{"formula": "Mg1 Pd2 Sn1", "sg": "Fm-3m", "xc": "r²SCAN", "minimum principal-axis plasma energy ħω_p,min [eV]": 7.56, "fraction of incident solar radiation absorbed by a flat surface [%]": 29, "Q_LSP (−ε′/ε″) at 633 nm": 2.30, "reflectivity at 633 nm [%]": 74, "daylight transmittance at a film thickness of 10 nm [%]": 74}